Crystal	Symmetry	Method	TCR at room temperature [% per K]	Electrical resistivity at 77 K [μΩ·cm]	Lowest 8 nm nanowire resistivity among the three axes at room temperature [μΩ·cm]	300 K current-weighted mean free path of conduction electrons [nm]	Drude lifetime τD at room temperature [fs]	κel at room temperature from the Wiedemann–Franz relation [W/m-K]
HfNi2Si2	I4/mmm, no. 139	DFT (r2SCAN)	0.38	1.8	16	8.8	13	61
TmCoSi2	Cmcm	DFT (r2SCAN)	0.38	2.9	21	6.1	9.8	35
Nb5Pd4As4	I4/m	DFT (PBEsol)	0.36	15	110	3.0	9.0	8.3